Computed values

- NaTlSrF6 (space group P-31c): HSE calculated E_g 5.77 eV